Computed values

We ran HSE12s on EuLiSF (space group P4/nmm) and found that its unit cell volume is 139.1 Å³, its number of formula units Z is 2 and its volume per atom is 17.39 Å³.
When Cs2RbRhF6 (space group R-3) is calculated with PET-MAD-S 1.6 (machine-learned potential) (remark: doubtful), the unit cell volume (hexagonal axes, Z = 3) is 591.5 Å³.
We ran r2SCAN on ReOs8Ir (space group R3m) and found that its volume of the conventional unit cell (hexagonal axes) is 423.0 Å³ and its number of formula units Z is 3.
When ScSiS3 (space group P-31m) is calculated with r2SCAN, the unit cell volume is 224.6 Å³ and the number of formula units Z is 2.
We ran PBEsol on HfMo2CN2 (space group I4mm) and found that its conventional cell volume (Z = 2) is 129.1 Å³.
We ran r2SCAN on TlBaLaCuO5 (space group Aem2) and found that its cell volume is 535.0 Å³, its number of atoms in the cell is 36 and its volume per atom is 14.86 Å³.
When In10SnS14 (space group Pm) is calculated with r2SCAN+rVV10, the volume of the unit cell is 582.5 Å³ and the number of formula units Z is 1.
When TiMoSi4 (space group Amm2) is calculated with PET-OMat-S (machine-learned potential) (remark: doubtful: it relaxed to a cell whose proportions differ from the given one's by over 8%), the unit cell volume (Z = 2) is 170.0 Å³.
When Cs2YInI6 (space group P4/mmm) is calculated with MACE-MPA-0 (machine-learned potential), the volume of the unit cell is 516.6 Å³ and the number of formula units Z is 1.
We ran PET-MAD-S 1.6 (machine-learned potential) on Nb4N3 (space group Cmmm) and found that its unit cell volume is 167.3 Å³ and its number of atoms in the cell is 14.
We ran r2SCAN+rVV10 on HfZrTiN3 (space group Imm2) and found that its unit cell volume is 132.9 Å³ and its number of atoms in the cell is 12.
When TaVC2 (space group R-3m) is calculated with PBEsol, the unit cell volume (hexagonal axes) is 118.7 Å³ and the number of atoms in the cell is 12.
When Mn2ZnAs2 (space group P4_2/nmc) is calculated with r2SCAN, the cell volume V is 201.3 Å³ and the number of atoms in the cell is 10.
We ran PBEsol+D3(BJ) on SrCuP (space group F-43m) and found that its unit cell volume is 256.5 Å³, its number of atoms in the cell is 12 and its volume per atom is 21.37 Å³.
When silver indium selenide (space group I4_1/amd) is calculated with PBEsol, the unit cell volume (Z = 4) is 347.9 Å³.
When ScClIBr (space group C2) is calculated with PET-MAD-S 1.6+D3(BJ) (machine-learned potential), the volume of the conventional unit cell is 526.0 Å³, the number of formula units Z is 4 and the volume per atom is 32.88 Å³.
When Ca3YIn2 (space group Pmc2_1) is calculated with r2SCAN, the unit-cell volume is 370.8 Å³, the number of formula units Z is 2 and the volume per atom is 30.90 Å³.
We ran r2SCAN on In8Al4P6Sb5As (space group Cm) and found that its cell volume (Z = 2) is 1332 Å³.
We ran r2SCAN on TiWN3 (space group P2/m) and found that its volume of the unit cell is 203.8 Å³, its number of formula units Z is 4 and its volume per atom is 10.19 Å³.
When GeSi3 (space group C2) is calculated with GFN1-xTB (tight binding), the unit cell volume is 331.9 Å³ and the number of formula units Z is 4.
We ran r2SCANh on B2 PdIn and found that its cell volume is 34.64 Å³ and its number of atoms in the cell is 2.
When crednerite CuMnO2 is calculated with r2SCAN+U+rVV10, the unit cell volume is 91.36 Å³ and the number of formula units Z is 2.
When Zn7S2Se5 (space group R3m) is calculated with MACE-MPA-0 (machine-learned potential), the unit cell volume (hexagonal axes, 42 atoms) is 954.4 Å³.
When ZrTiSi2 (space group Amm2) is calculated with LDA, the unit cell volume is 125.0 Å³ and the number of formula units Z is 2.
When ScRhAuSn (space group I-4m2) is calculated with PET-OMat-S (machine-learned potential), the cell volume (Z = 2) is 146.1 Å³ and the volume per atom is 18.26 Å³.
We ran r2SCAN on Lu2Cu2Co2As3P (space group C2) and found that its unit cell volume is 305.6 Å³ and its number of formula units Z is 2.
When Mg2CdPd3Zn2 (space group Immm) is calculated with r2SCAN, the unit cell volume is 249.9 Å³, the number of atoms in the cell is 16 and the volume per atom is 15.62 Å³.
When PbBiO2I (space group Imma) is calculated with HSE06, the volume of the conventional unit cell (20 atoms) is 670.2 Å³.
We ran r2SCAN on CaTi(PO4)2 (space group C2/c) and found that its cell volume (48 atoms) is 582.2 Å³.
We ran SevenNet-l3i5 (machine-learned potential) on SnGe4Si (space group Cm) and found that its cell volume is 297.7 Å³ and its number of atoms in the cell is 12.
We ran r2SCAN+D3(BJ)-ATM on ordered SnS1.6Se0.4 (space group C2/m) and found that its conventional cell volume is 718.4 Å³ and its number of atoms in the cell is 30.
When Al2W2O7 (space group C2/m) is calculated with HSE03, the unit cell volume (Z = 2) is 240.2 Å³ and the volume per atom is 10.92 Å³.